Q: What does HSE06, as a correction to r2SCAN+rVV10 give for a (0001) slab of CsLu<sub>2</sub>NaTe<sub>4</sub> [No. 194] (remark: about 1.8 eV more on a face of like energy)?
A: The surface HSE06 ionization potential is 1.48 eV and the electron affinity χ of the lowest-energy surface calculated with HSE06 is -0.43 eV.